compound  space group  case  theory  result
AgInSe4Si  I-4, no. 82  bands: hse06, direction: fastest, kelvin: 300, field: 100, length: 50  ensemble Monte Carlo (on r2SCAN's valleys corrected by HSE06)  peak drift velocity vp of electrons 1.35 10⁷ cm/s; electric field to reach 90% of the maximum electron drift velocity 25 kV/cm; electron peak-velocity field 35 kV/cm; relative decrease in electron velocity between the peak-velocity field and twice that field 20 %; electron drift velocity under an applied field of 100 kV/cm 0.95 10⁷ cm/s; average electron energy at 100 kV/cm 0.431 eV
Ga2O6Sr3  Cmc2_1, no. 36  bands: hse06, direction: fastest, kelvin: 300, field: 20, length: 50  ensemble Monte Carlo (on r2SCAN's valleys corrected by HSE06)  peak drift velocity vp of electrons 1.79 10⁷ cm/s; electric field to reach 90% of the maximum electron drift velocity 480 kV/cm; electron drift velocity under an applied field of 20 kV/cm 0.135 10⁷ cm/s; average electron energy at 20 kV/cm 0.041 eV; mean electron velocity over the first 50 nm of travel (E = 20 kV/cm) 0.13 10⁷ cm/s; electron drift mobility in the field direction from Monte Carlo simulation 70 cm²/(V s)
Li2N2Zr  P-3m1, no. 164  -  ensemble Monte Carlo (on r2SCAN's valleys corrected by HSE06)  peak drift velocity vp of electrons 1.48 10⁷ cm/s; electric field to reach 90% of the maximum electron drift velocity 930 kV/cm; electron drift mobility in the field direction from Monte Carlo simulation 64 cm²/(V s); average electron energy at 100 kV/cm 0.045 eV; mean electron velocity over the first 50 nm of travel (E = 100 kV/cm) 0.46 10⁷ cm/s; electron drift velocity under an applied field of 100 kV/cm 0.47 10⁷ cm/s